Computed values

| Compound | Space group | Theory | CIE L* | a* value | CIELAB b* (+ yellow, − blue) | Chroma in the CIE L*a*b* colour space |
|---|---|---|---|---|---|---|
| Ga2PtSc3 | P4/mmm, tetragonal | r²SCAN | 79 | 1 | 5 | 5 |
| CoTi2 | Cmcm, orthorhombic | r²SCAN | 78 | 0.00 | -1 | 1 |
| Al5IrSc6 | Cmmm, orthorhombic | r²SCAN | 80 | 1 | 4 | 4 |
| HoZn | Pm-3m | r²SCAN | 76 | 0.00 | 2 | 2 |
| CaPdZn11 | C2/m, monoclinic | r²SCAN | 87 | 2 | 3 | 3 |
| AsLaOZr | P4/nmm, tetragonal | r²SCAN | 62 | -1 | -5 | 5 |
| ordered Au2Ga0.5Al0.5 | P21/c, monoclinic | r²SCAN | 85 | 1 | 0.00 | 1 |
| Au3CuLa3 | Imm2, orthorhombic | r²SCAN | 79 | 4 | 12 | 12 |
| OSc6Sn2 | P-3m1, trigonal | r²SCAN | 72 | 0.00 | 5 | 5 |
| Rh5Si3 | Pbam, orthorhombic | r²SCAN | 80 | -1 | 4 | 4 |
| CrFeNi2 | P4/mmm | r²SCAN | 86 | -1 | 2 | 2 |
| Al8La3Sc | P3m1, trigonal | r²SCAN | 83 | 0.00 | -1 | 1 |
| TaNbMo2 | P4/mmm | r²SCAN | 78 | 3 | -1 | 3 |
| YZn3 | Pnma, orthorhombic | r²SCAN | 78 | 3 | -1 | 3 |
| AlHfZn | P-6m2, hexagonal | r²SCAN | 74 | 2 | 2 | 2 |
| Ru2YZr | Fm-3m, cubic | r²SCAN | 74 | 2 | 6 | 6 |
| Ag2CuPd6 | C2/m, monoclinic | r²SCAN | 83 | 1 | 4 | 4 |
| Cu14Se10Tl5 | C2/m, monoclinic | r²SCAN | 67 | 0.00 | 1 | 1 |
| Au3Mg2SnY3 | Amm2, orthorhombic | r²SCAN | 79 | 1 | 5 | 5 |
| Ti3Si | P63/mmc | r²SCAN | 80 | -2 | 4 | 5 |
| As3GeS2Sc6 | C2/m, monoclinic | r²SCAN | 68 | -1 | 0.00 | 1 |
| HfIrGe | P-62m | r²SCAN | 73 | 2 | -2 | 3 |
| GaNiPtTi | F-43m, cubic | r²SCAN | 75 | 1 | 1 | 1 |
| AlCCrFe2 | P4/mmm, tetragonal | r²SCAN | 72 | 4 | 5 | 6 |
| As2Sc3Te | I4/mmm, tetragonal | r²SCAN | 66 | -1 | -2 | 2 |
| CsCl-type RuV | - | r²SCAN | 80 | 4 | -5 | 6 |
| La2MgSn | P4/mmm | r²SCAN | 78 | 1 | 1 | 1 |
| ErPd2Si | Pnma, orthorhombic | r²SCAN | 78 | -1 | 5 | 5 |
| EuYTl2 | P4/mmm | r²SCAN | 83 | -2 | 3 | 3 |
| PtTm2 | Pnma, orthorhombic | r²SCAN | 77 | -3 | 5 | 6 |
| Hf4SiTe5 | C2/m, monoclinic | r2SCAN+rVV10 | 71 | 0.00 | 9 | 9 |
| AsPo3Si | R-3, rhombohedral | r2SCAN+rVV10 | 81 | 1 | -3 | 3 |